First-principles data

r2SCAN predicts that YCo2GeB [I4mm] has a distance to the convex hull of 68 meV atom⁻¹, a cohesive energy (E_coh) of 5.20 eV/atom, a total DOS at the Fermi energy of 0.47 per eV per atom, an unrenormalised electronic heat capacity coefficient of 5.55 mJ/(mol K²) and a density of 7.16 g/cm3.

PBEsol+DMFT predicts that the RuLaGe3 (100) surface [I4mm] (4.4 Å slab) has a γ of 6.360 mJ/(mol K²).

r2SCAN gives BiZnPd14 [P4/mmm] a distance to the convex hull of 21 meV atom⁻¹, a cohesive energy (E_coh) of 3.97 eV/atom, a total DOS at the Fermi energy of 1.05 per eV per atom, an unrenormalised electronic heat capacity coefficient of 39.7 mJ/(mol K²), a density of 11.92 g/cm3 and an E_form (SOC) of -0.132 eV/atom.

r²SCAN, quasi-harmonic to first order, at constant pressure, with the electrons' part, if any gives ZrHf2O3 [P-62m] a r2SCAN isobaric heat capacity at 300 K of 123.0 J/(mol K).

r2SCAN predicts that Au3AgCa4 [Pmm2] has a distance to the convex hull of 4 meV atom⁻¹, a cohesive energy (E_coh) of 3.40 eV/atom, a total DOS at the Fermi energy of 0.61 per eV per atom, an unrenormalised electronic heat capacity coefficient of 11.52 mJ/(mol K²), a density of 6.98 g/cm3 and an E_form (SOC) of -0.721 eV/atom.

r²SCAN+rVV10 predicts that CuNiBa2Sb2 [P-6m2] has a distance to the convex hull of 65 meV atom⁻¹, a cohesive energy (E_coh) of 3.95 eV/atom, a total DOS at the Fermi energy of 0.50 per eV per atom, an unrenormalised electronic heat capacity coefficient of 7.08 mJ/(mol K²), a density of 6.29 g/cm3 and an E_form (SOC) of -0.768 eV/atom.

r²SCAN+rVV10 gives ZrPoS [P3m1] a distance to the convex hull of 33 meV atom⁻¹, a cohesive energy (E_coh) of 5.11 eV/atom, a total DOS at the Fermi energy of 0.26 per eV per atom, an unrenormalised electronic heat capacity coefficient of 1.80 mJ/(mol K²), a density of 6.60 g/cm3 and an E_form (SOC) of -1.226 eV/atom.

r²SCAN+rVV10 gives TaS4 [C2/c] a molar heat capacity at constant volume at 50 K of 24.0 J/(mol K), a molar heat capacity at constant volume at 100 K of 55.0 J/(mol K), a molar heat capacity at constant volume at 200 K of 93.0 J/(mol K), a molar heat capacity at constant volume at 298 K of 108.0 J/(mol K), a molar heat capacity at constant volume at 600 K of 120.0 J/(mol K) and a molar heat capacity at constant volume at 1000 K of 123.0 J/(mol K).

PBEsol+DMFT gives RuIr3 [Imm2] a γ of 10.616 mJ/(mol K²).

r²SCAN+rVV10 gives Cs2HgBr [Cmcm] a distance to the convex hull of 53 meV atom⁻¹, a cohesive energy (E_coh) of 2.04 eV/atom, a total DOS at the Fermi energy of 0.49 per eV per atom, an unrenormalised electronic heat capacity coefficient of 4.64 mJ/(mol K²), a density of 4.72 g/cm3 and an E_form (SOC) of -1.109 eV/atom.

r2SCAN gives Au2NiMg4 [R-3m] a distance to the convex hull of 31 meV atom⁻¹, a cohesive energy (E_coh) of 3.04 eV/atom, a total DOS at the Fermi energy of 0.35 per eV per atom, an unrenormalised electronic heat capacity coefficient of 5.74 mJ/(mol K²), a density of 7.25 g/cm3 and an E_form (SOC) of -0.441 eV/atom.

PBEsol+DMFT gives Ti3Ge [Cmcm] a γ of 9.368 mJ/(mol K²).

r2SCAN predicts that FeMn2Ta3 [P4/mmm] has a distance to the convex hull of 26 meV atom⁻¹, a cohesive energy (E_coh) of 5.92 eV/atom, a total DOS at the Fermi energy of 0.57 per eV per atom, an unrenormalised electronic heat capacity coefficient of 8.10 mJ/(mol K²), a density of 13.84 g/cm3 and an E_form (SOC) of -0.107 eV/atom.

PET-OMAD-S (machine-learned potential) gives YOF [Pnma] a lowest Γ-point phonon frequency excluding acoustic modes (imaginary reported as negative) of 63.99 1/cm, an isotropically averaged linear thermal expansion coefficient (TEC) at 300 K of 9.007 ppm/K, an average Grüneisen parameter at 300 K of 0.941, a C_p at 300 K of 62.82 J/(mol K) and an entropy at 298.15 K of 63.93 J/(mol K).

r²SCAN+rVV10 predicts that a-Zn0.62Ge0.3In0.08O1.34 (remark: a learned potential made the glass) has a lattice vibrational entropy at 300 K of 2.63 k_B per atom and a zero-point energy per atom of 65.9 meV atom⁻¹.

r²SCAN+rVV10 predicts that Ga2AuAgTe4 [I-4] has a vibrational entropy S_vib at T = 50 K of 80.8 J/(mol K), a vibrational entropy S_vib at T = 100 K of 168.8 J/(mol K), a vibrational entropy S_vib at T = 200 K of 288.8 J/(mol K), a vibrational entropy S_vib at T = 298 K of 364.0 J/(mol K), a vibrational entropy S_vib at T = 600 K of 501.6 J/(mol K) and a vibrational entropy S_vib at T = 1000 K of 602.4 J/(mol K).

r2SCAN predicts that Pd4IrTi5 [P4/mmm] has a distance to the convex hull of 27 meV atom⁻¹, a cohesive energy (E_coh) of 5.32 eV/atom, a total DOS at the Fermi energy of 0.85 per eV per atom, an unrenormalised electronic heat capacity coefficient of 20.1 mJ/(mol K²), a density of 9.26 g/cm3 and an E_form (SOC) of -0.625 eV/atom.

r2SCAN gives RbCr5Se8 [C2/m] a vibrational entropy S_vib at T = 50 K of 52 J/(mol K), a vibrational entropy S_vib at T = 100 K of 161 J/(mol K), a vibrational entropy S_vib at T = 200 K of 346 J/(mol K), a vibrational entropy S_vib at T = 298 K of 473 J/(mol K), a vibrational entropy S_vib at T = 600 K of 708 J/(mol K) and a vibrational entropy S_vib at T = 1000 K of 886 J/(mol K).

r2SCAN predicts that Ir9Co2Fe [P4/mmm] has a distance to the convex hull of 46 meV atom⁻¹, a cohesive energy (E_coh) of 6.52 eV/atom, a total DOS at the Fermi energy of 0.83 per eV per atom, an unrenormalised electronic heat capacity coefficient of 23.5 mJ/(mol K²), a density of 19.33 g/cm3 and an E_form (SOC) of -0.010 eV/atom.

r2SCAN predicts that ordered Hf0.25Ti0.75N [Pmmm] has a lowest Γ-point phonon frequency excluding acoustic modes (imaginary reported as negative) of 145.4 1/cm, an isotropically averaged linear thermal expansion coefficient (TEC) at 300 K of 6.407 ppm/K, an average Grüneisen parameter at 300 K of 1.731, a C_p at 300 K of 38.58 J/(mol K) and an entropy at 298.15 K of 34.64 J/(mol K).

PBEsol+DMFT predicts that Z-phase TaCrN [P4/nmm] (-0.5% biaxial strain in the (100) plane) has a γ of 2.709 mJ/(mol K²).

PBEsol+DMFT gives Ti5O [C2/c] a γ of 11.844 mJ/(mol K²).

PET-MAD, harmonic, on a structure that the potential relaxed and DFT didn't predicts that BaMoS3 [P21/m] has an upper-to-lower edge frequency ratio of the lowest phonon band gap (machine-learning potential, 1 if no gap) of 1.1, an E_ZP (ML potential) of 39.9 meV atom⁻¹ and a MLIP vibrational entropy S_vib at 298 K of 150.5 J/(mol K).

r²SCAN+rVV10 gives a-Ta0.82Ti0.18O2.41 (remark: a learned potential made the glass) a lattice vibrational entropy at 300 K of 2.39 k_B per atom and a zero-point energy per atom of 72.4 meV atom⁻¹.

r2SCAN predicts that Al4Pd3Ru [Im-3m] has an isotropically averaged linear thermal expansion coefficient (TEC) at 300 K of 10.66 ppm/K, an average Grüneisen parameter at 300 K of 2.171, a C_p at 300 K of 188.00 J/(mol K) and an entropy at 298.15 K of 231.36 J/(mol K).

PBEsol+DMFT predicts that YLuFe2CGe2 [Cm] has a γ of 10.192 mJ/(mol K²).

r2SCAN gives AuCu2Zr3 [P4mm] a distance to the convex hull of 71 meV atom⁻¹, a cohesive energy (E_coh) of 4.96 eV/atom, a total DOS at the Fermi energy of 0.61 per eV per atom, an unrenormalised electronic heat capacity coefficient of 8.64 mJ/(mol K²), a density of 9.05 g/cm3 and an E_form (SOC) of -0.258 eV/atom.

PBEsol+DMFT predicts that LiSr2RuO6 [I4/m] has a γ of 19.61 mJ/(mol K²).

r2SCAN gives GaCr4C2As [P-6m2] a distance to the convex hull of 54 meV atom⁻¹, a cohesive energy (E_coh) of 4.46 eV/atom, a total DOS at the Fermi energy of 0.39 per eV per atom, an unrenormalised electronic heat capacity coefficient of 7.28 mJ/(mol K²) and a density of 6.54 g/cm3.

r²SCAN+rVV10 predicts that Ni5SiTe2 [I4/mmm] has a distance to the convex hull of 0.0 meV atom⁻¹, a cohesive energy (E_coh) of 4.64 eV/atom, a total DOS at the Fermi energy of 0.50 per eV per atom, an unrenormalised electronic heat capacity coefficient of 9.36 mJ/(mol K²), a density of 7.70 g/cm3 and an E_form (SOC) of -0.342 eV/atom.

PET-MAD, harmonic, at constant volume, on a structure that the potential relaxed and DFT didn't gives AlBiSe2F4 [P1] a harmonic vibrational heat capacity at T = 298 K using a machine-learning force field (MLFF) of 169.6 J/(mol K).

r2SCAN predicts that Sc5GeS4 [I4/m] has a distance to the convex hull of 5 meV atom⁻¹, a cohesive energy (E_coh) of 5.49 eV/atom, a total DOS at the Fermi energy of 0.41 per eV per atom, an unrenormalised electronic heat capacity coefficient of 9.6 mJ/(mol K²) and a density of 3.85 g/cm3.